Computed values

With vdW-DF2, we obtain for BaSbO3 (space group R-3) a unit cell volume (hexagonal axes, 30 atoms) of 494.3 Å³.
Calculations on GaRu2Y2 (space group Immm, No. 71) with HSE06 hybrid DFT yield a cell volume (10 atoms) of 198.9 Å³.
Calculations on Sc4RhPt2Zn (space group R-3m) with r2SCAN meta-GGA yield a conventional cell volume (hexagonal axes, Z = 3) of 421.2 Å³.
Calculations on Ga2Mg4Sr (space group Cmmm, No. 65) with r2SCAN meta-GGA yield a volume of the unit cell of 332.4 Å³ and a number of atoms in the cell of 14.
Calculations on I6Na2Pd (space group I4/mmm, No. 139) with vdW-DF-C09 yield a unit cell volume (18 atoms) of 623.1 Å³.
With r2SCAN meta-GGA, we obtain for SrHfS3 (space group I4/mcm) a cell volume (20 atoms) of 467.9 Å³.
Calculations on strontium hydride iodide (space group P-6m2, No. 187) with r2SCAN+rVV10 yield a volume of the conventional unit cell (3 atoms) of 75.54 Å³.
Calculations on VMoO5 (space group P4/n) with GGA-PBEsol yield a unit cell volume of 192.5 Å³, a number of formula units Z of 2 and a volume per atom of 13.75 Å³.
Calculations on HfO8Zr3 (space group P-1, No. 2) with r2SCAN meta-GGA yield a unit cell volume (24 atoms) of 281.8 Å³.
With DFT-LDA, we obtain for L21 AlPd2Sc a volume of the conventional unit cell (Z = 4) of 243.8 Å³.
With r2SCAN meta-GGA, we obtain for Ga3In3Sn8 (space group Immm, No. 71) a unit cell volume of 731.9 Å³ and a number of formula units Z of 2.
With GGA-PBEsol, we obtain for C3Sn2Ta3Ti2 (space group P3m1, No. 156) a cell volume V (10 atoms) of 172.6 Å³.
With r2SCAN+rVV10, we obtain for NiS6Sb2Sn (space group Pmn21, No. 31) a unit cell volume of 432.6 Å³ and a number of formula units Z of 2.
Calculations on Co3FeGa6Ru2 (space group C2/m, No. 12) with r2SCAN+rVV10 yield a conventional cell volume (Z = 2) of 291.8 Å³ and a volume per atom of 12.16 Å³.
With HSE06+D3, we obtain for C10H15N3O8 (space group P1, No. 1) a conventional cell volume (Z = 1) of 306.3 Å³ and a volume per atom of 8.508 Å³.
With r2SCAN meta-GGA, we obtain for GdO8RbTe2 (space group C2/c, No. 15) a volume of the unit cell (Z = 4) of 651.4 Å³.